{"formula": "Au6SiSr2", "sg": "Fm-3m", "xc": "r²SCAN", "E above hull [meV per atom]": 67, "cohesive energy [eV per atom]": 3.75, "total density of states (TDOS) at EF [per eV per atom]": 0.33, "Sommerfeld parameter γ from the bare DOS at EF [mJ/(mol K²)]": 7.11, "density [g/cm^3]": 11.8, "spin-orbit-corrected formation energy per atom [eV per atom]": -0.543}
{"formula": "Cu8MgY3", "sg": "R3m", "xc": "r²SCAN", "E above hull [meV per atom]": 62, "cohesive energy [eV per atom]": 3.94, "total density of states (TDOS) at EF [per eV per atom]": 0.61, "Sommerfeld parameter γ from the bare DOS at EF [mJ/(mol K²)]": 17.2, "density [g/cm^3]": 6.86}
{"formula": "HfMgPdPt", "sg": "F-43m", "xc": "r²SCAN", "E above hull [meV per atom]": 51, "cohesive energy [eV per atom]": 5.38, "total density of states (TDOS) at EF [per eV per atom]": 0.49, "Sommerfeld parameter γ from the bare DOS at EF [mJ/(mol K²)]": 4.60, "density [g/cm^3]": 12.36, "spin-orbit-corrected formation energy per atom [eV per atom]": -0.911}
{"formula": "GaRh5Sc6", "sg": "Immm", "xc": "r²SCAN", "E above hull [meV per atom]": 38, "cohesive energy [eV per atom]": 5.49, "total density of states (TDOS) at EF [per eV per atom]": 0.46, "Sommerfeld parameter γ from the bare DOS at EF [mJ/(mol K²)]": 13.1, "density [g/cm^3]": 6.98}
{"formula": "IrMg2P2Ru", "sg": "Ibam", "xc": "r²SCAN", "E above hull [meV per atom]": 111, "cohesive energy [eV per atom]": 4.53, "total density of states (TDOS) at EF [per eV per atom]": 0.34, "Sommerfeld parameter γ from the bare DOS at EF [mJ/(mol K²)]": 4.74, "density [g/cm^3]": 7.12, "spin-orbit-corrected formation energy per atom [eV per atom]": -0.590}
{"formula": "Cu4Hf3Si2", "sg": "P-62m", "xc": "r²SCAN", "E above hull [meV per atom]": 0.0, "cohesive energy [eV per atom]": 5.42, "total density of states (TDOS) at EF [per eV per atom]": 0.33, "Sommerfeld parameter γ from the bare DOS at EF [mJ/(mol K²)]": 7.02, "density [g/cm^3]": 10.44, "spin-orbit-corrected formation energy per atom [eV per atom]": -0.526}
{"formula": "BaAuAl6", "sg": "P4/mmm", "xc": "r²SCAN", "E above hull [meV per atom]": 8, "cohesive energy [eV per atom]": 3.72, "total density of states (TDOS) at EF [per eV per atom]": 0.25, "Sommerfeld parameter γ from the bare DOS at EF [mJ/(mol K²)]": 4.64, "density [g/cm^3]": 4.87, "spin-orbit-corrected formation energy per atom [eV per atom]": -0.362}
{"formula": "CaGa3Zn", "sg": "I4mm", "xc": "r²SCAN", "E above hull [meV per atom]": 14, "cohesive energy [eV per atom]": 2.84, "total density of states (TDOS) at EF [per eV per atom]": 0.18, "Sommerfeld parameter γ from the bare DOS at EF [mJ/(mol K²)]": 2.15, "density [g/cm^3]": 5.47}
{"formula": "Zr4NbAl3", "sg": "P4/mmm", "xc": "r²SCAN", "E above hull [meV per atom]": 84, "cohesive energy [eV per atom]": 5.36, "total density of states (TDOS) at EF [per eV per atom]": 0.39, "Sommerfeld parameter γ from the bare DOS at EF [mJ/(mol K²)]": 7.44, "density [g/cm^3]": 5.72}
{"formula": "MoNbSe4", "sg": "P-6m2", "xc": "r2SCAN+rVV10", "E above hull [meV per atom]": 17, "cohesive energy [eV per atom]": 4.79, "total density of states (TDOS) at EF [per eV per atom]": 0.12, "Sommerfeld parameter γ from the bare DOS at EF [mJ/(mol K²)]": 1.68, "density [g/cm^3]": 6.51}
{"formula": "MoS2Se2V", "sg": "P-6m2", "xc": "r2SCAN+rVV10", "E above hull [meV per atom]": 39, "cohesive energy [eV per atom]": 4.64, "total density of states (TDOS) at EF [per eV per atom]": 0.21, "Sommerfeld parameter γ from the bare DOS at EF [mJ/(mol K²)]": 3.00, "density [g/cm^3]": 5.33}
{"formula": "La3Sb4Sc", "sg": "P2/c", "xc": "r2SCAN+rVV10", "E above hull [meV per atom]": 50, "cohesive energy [eV per atom]": 4.88, "total density of states (TDOS) at EF [per eV per atom]": 0.09, "Sommerfeld parameter γ from the bare DOS at EF [mJ/(mol K²)]": 1.76, "density [g/cm^3]": 6.07, "spin-orbit-corrected formation energy per atom [eV per atom]": -1.377}
{"formula": "CrGe3Nd", "sg": "P63/mmc", "xc": "r²SCAN", "E above hull [meV per atom]": 50, "total density of states (TDOS) at EF [per eV per atom]": 0.24, "Sommerfeld parameter γ from the bare DOS at EF [mJ/(mol K²)]": 2.75, "density [g/cm^3]": 7.14, "net magnetic moment excluding 4f moments [μB per formula unit]": 0.00}
{"formula": "Au4Ga2Sc3", "sg": "C2/m", "xc": "r²SCAN", "E above hull [meV per atom]": 52, "cohesive energy [eV per atom]": 4.27, "total density of states (TDOS) at EF [per eV per atom]": 0.42, "Sommerfeld parameter γ from the bare DOS at EF [mJ/(mol K²)]": 8.91, "density [g/cm^3]": 10.66, "spin-orbit-corrected formation energy per atom [eV per atom]": -0.809}
{"formula": "Ca2IrSn8", "sg": "P4/mmm", "xc": "r²SCAN", "E above hull [meV per atom]": 85, "cohesive energy [eV per atom]": 3.70, "total density of states (TDOS) at EF [per eV per atom]": 0.25, "Sommerfeld parameter γ from the bare DOS at EF [mJ/(mol K²)]": 6.4, "density [g/cm^3]": 7.33, "spin-orbit-corrected formation energy per atom [eV per atom]": -0.296}
{"formula": "La2Mg3Zn", "sg": "R-3m", "xc": "r²SCAN", "E above hull [meV per atom]": 30, "cohesive energy [eV per atom]": 2.60, "total density of states (TDOS) at EF [per eV per atom]": 0.63, "Sommerfeld parameter γ from the bare DOS at EF [mJ/(mol K²)]": 8.94, "density [g/cm^3]": 4.42}